Calculated properties

1. ZrHf$_{3}$O$_{8}$ in #111: revTPSS unit cell volume 132.8 Å³, number of formula units Z 1